Simulation summary

Compound, Space group, Case, Functional, Result
CaH4Rb2, I4/mmm, -, r2SCAN, calculated Eg^dir 3.77 eV
Pd2Ti3Zn, P4mm, -, r2SCAN, saturation magnetization 0.13 T; spin polarization at the Fermi level 9 %
BaMo3Se3, P63/m, -, r2SCAN, modulus of rigidity 32.8 GPa; Young modulus 83.3 GPa; Poisson's coefficient ν 0.27; density ρ 6.91 g/cm^3; bulk modulus B 55.7 GPa; elastic anisotropy index Aᵁ 1.7
InO8P2V, C2/m, at 600 K, r2SCAN+U, lattice thermal conductivity (κl) along [100] 4.4 W/(m·K); lattice contribution to the b-axis thermal conductivity 6.7 W/(m·K); κ_lat (c axis) 4.6 W/(m·K)